First-principles data

crystal; space group; method; remark; result
Ag2NiSn; Pmm2; SevenNet-l3i5 (machine-learned potential); -; "unit cell volume 137.2 Å³; number of formula units Z 2"
Cu2InSnSb2; R3m; PET-OMat-S (machine-learned potential); doubtful: it relaxed to a cell whose proportions differ from the given one's by over 8%; "cell volume (hexagonal axes) 414.0 Å³; number of formula units Z 3"
ZnHfN2; R-3m; r2SCAN meta-GGA; -; "unit-cell volume (hexagonal axes) 279.4 Å³; number of atoms in the cell 24"
Cd2I6Mn; P-31m; DFT-LDA; -; "unit cell volume 299.1 Å³; number of formula units Z 1"
O2Pb; P2/m; r2SCAN meta-GGA; -; "unit cell volume (Z = 25) 1190 Å³; volume per atom 15.87 Å³"
bcc W; -; DFT-LDA; -; volume of the conventional unit cell (2 atoms) 30.88 Å³
rock-salt SbTb; -; r²SCAN+rVV10; -; "unit cell volume (Z = 4) 236.6 Å³; volume per atom 29.57 Å³"
In4NPAs2; P-42m; r2SCAN meta-GGA; -; "cell volume 192.6 Å³; number of atoms in the cell 8"
O3SnZn; R32; r2SCAN meta-GGA; -; "conventional cell volume (hexagonal axes) 341.1 Å³; number of formula units Z 6"
MgO6Ra2U; Fm-3m; r2SCAN meta-GGA; -; "volume of the conventional unit cell 614.8 Å³; number of formula units Z 4; volume per atom 15.37 Å³"
N4Sc2W; Fddd; PET-MAD-S 1.6+D3(BJ) (machine-learned potential); -; "unit cell volume 720.3 Å³; number of atoms in the cell 56"
AlAs3CsH5O12; Cc; r2SCAN meta-GGA; -; "volume of the conventional unit cell 1035 Å³; number of formula units Z 4"
N4Nb2TaTi; P4mm; PET-OMat-S (machine-learned potential); -; "cell volume 85.41 Å³; number of atoms in the cell 8"
Al3PSb2; P3m1; DFT-LDA; -; unit cell volume (Z = 2) 308.7 Å³
ordered Ta0.25Nb0.75As0.5Sb0.5; Pmm2; DFT-LDA; -; "unit cell volume 150.4 Å³; number of atoms in the cell 8"
Ba3Cu2Pd7; R-3m; r2SCAN meta-GGA; -; "volume of the conventional unit cell (hexagonal axes) 713.5 Å³; number of formula units Z 3"